First-principles data

| compound | space group | case | method | remark | result |
|---|---|---|---|---|---|
| TaNbCo | Fmmm | - | DFT (r2SCAN) | - | mean Bader charge on tantalum atoms 0.59 e; mean Bader charge on niobium atoms 0.67 e; mean Bader charge on cobalt atoms -1.25 e |
| Nb3W2Mo3 | Immm | +2% biaxial strain in the (001) plane | DFT (PBEsol) | - | density of states within about 0.2 eV of the Fermi energy 0.480 states/eV per atom; strain energy Es 15.46 meV/atom; ⟨σ∥⟩ (tension positive) 7.279 GPa |
| La3Ag3Ga8 | Immm, #71 | - | DFT (r2SCAN) | - | mean imaginary dielectric constant ε₂ due to interband transitions at wavelengths of 800 to 2500 nm 41 |
| Ga4TiO8 | C2/m, #12 | - | DFT (r2SCAN) | - | Frohlich constant for electrons 3.96; stabilisation energy of the electron polaron 267 meV; Fröhlich coupling constant α for holes 7.27; effective longitudinal optical phonon frequency 63 meV |
| Mg4ZrTa3N8 | R-3m, #166 | - | DFT (r2SCAN) | - | imaginary dielectric function ε2 (interband only) at 3 eV 2.7; imaginary dielectric function ε2 (interband only) at 5 eV 2.6 |
| Ti2InN MAX phase | - | - | r²SCAN+rVV10 | - | average volume per atom 14.2 Å3/atom |
| La16Pd15ZnSb32 | I-42m, #121 | - | r²SCAN+rVV10 | - | average volume per atom 25.6 Å3/atom |
| Sr8PdBi5 | I-4, #82 | - | r²SCAN+rVV10 | - | partial DOS of Sr 4d states at EF per eV and Sr atom 0.27; partial DOS of Pd 4d states at EF per eV and Pd atom 0.12; partial DOS of Bi 6s states at EF per eV and Bi atom 0.005; partial DOS of Bi 6p states at EF per eV and Bi atom 1.22 |
| huebnerite manganese(II) tungstate | - | - | r²SCAN+U+rVV10 | - | G-modulus 58 GPa; E 153 GPa |
| AgCuIn2S4 | I-42m, #121 | - | DFT (r2SCAN) | - | size of the S NMR quadrupolar coupling CQ 12.3 MHz; highest S NQR frequency 6.68 MHz |
| MnRhZn2 | Fm-3m, #225 | - | DFT (r2SCAN) | - | largest spin magnetic moment in an atom-centered sphere 3.83 μ_B |
| MgInAl | P4/nmm, #129 | (100) face, 10.8 Å film | DFT (r2SCAN) | - | mean nearest-neighbour (NN) spacing 2.921 angstrom; film thickness (nucleus to nucleus) 9.420 angstrom; smallest interatomic separation 2.666 angstrom |
| Fm-3m Ir2P (100)/Fm-3m YN (100) interface | - | - | r²SCAN+rVV10 | - | shortest distance across the interface 2.27 angstrom; dipole potential step across the interface 2.21 eV |
| V2NbSb | Ama2 | on the lattice of Ti2NbSb | TM | - | density of states within about 0.2 eV of the Fermi energy 0.695 states/eV per atom |
| BaLaCuTe2Se | Cmcm, #63 | electrons | r²SCAN + spin-orbit coupling | The undoped crystal's own electrons and holes change the coefficient by 10 μV/K or more up to 10¹⁸ per cm³ at 900 K, and the second set's often at heavier doping and lower temperature too. Those values hang on the gap, and on giving electrons and holes the same relaxation time. r2SCAN usually makes a gap too narrow. HSE06 gives these bands a gap of 1.22 eV | (PF/τ)_max (300 K) 3.4 ×10¹⁰ W/(m K² s); (PF/τ)_max (600 K) 9.3 ×10¹⁰ W/(m K² s); (PF/τ)_max (900 K) 16 ×10¹⁰ W/(m K² s) |
| AsSe2 | C2/m, #12 | - | r²SCAN + spin-orbit coupling | The undoped crystal's own electrons and holes change the coefficient by 10 μV/K or more up to 10¹⁹ per cm³ at 900 K, and the second set's often at heavier doping and lower temperature too. Those values hang on the gap, and on giving electrons and holes the same relaxation time. r2SCAN usually makes a gap too narrow. HSE06 gives these bands a gap of 1.08 eV | intrinsic thermopower at 600 K -108 μV/K; intrinsic thermopower at 900 K -43 μV/K |
| CdSnSTe | Pmm2, #25 | on the lattice of CdHgSTe | DFT (r2SCAN) | - | minimum optical phonon frequency ω_min at the Γ point (imaginary modes negative) -46.61 cm⁻¹ |
| BaPt2InSn | P21/m | (010) surface, 9.3 Å film | r²SCAN+SOC | doubtful: it includes the strain energy of another functional's geometry | surface energy σ 0.81 J/m2 |
| CrTi6O12 | P-1 | - | r²SCAN+U | - | magnetisation μ0M 0.36 T |
| Zr2ZnN | P63/mmc | - | DFT (r2SCAN) | - | G-modulus 80 GPa; E 201 GPa |
| NaBa3P | P6_3/mmc, #194 | - | DFT (r2SCAN) | - | ρ_calc 2.816 g/cc; mean nearest-neighbour (NN) spacing 3.393 angstrom; lattice parameter along the a axis 8.965 angstrom; cell parameter along the c axis 7.895 angstrom; average distance d_avg from P to the 6 nearest atoms 3.119 angstrom |
| C2/m Ni3Sn4 (001)/P4/nmm PbClF (001) interface | - | - | r²SCAN+rVV10 | this method failed a lab check: work of separation | work per unit area to separate the interface into two free surfaces 0.42 J/m2 |
| BiTi8O7 | Cmmm, #65 | neutral Ti vacancy (V_Ti), site 4h at 0.33 0 0.5, Ti-rich | DFT (r2SCAN) | - | formation energy before geometry optimization 1.86 eV |
| CrReO4 | C2/m | - | r²SCAN+U | - | plasma frequency 0.47 eV; rms band velocity at the Fermi level 1.11 ×10⁵ m/s; resistivity–mean free path product (ρλ) 258 ×10⁻¹⁶ Ω m²; lowest Drude plasma frequency 0.42 eV; largest principal plasma frequency 0.54 eV; figure of merit ρλ along the optimal transport axis 205 ×10⁻¹⁶ Ω m² |